Computed values

tetragonal MoNi12Sb3 [P4/mmm, tetragonal] by r²SCAN -> E_hull 62 meV atom⁻¹, atomization energy per atom 4.37 eV atom⁻¹, density of states at the Fermi level 0.83 per eV per atom, band value of the electronic specific heat coefficient 31.4 mJ/(mol K²), density 9.78 g/cm^3, formation energy E_f calculated with spin–orbit coupling (SOC) -0.045 eV atom⁻¹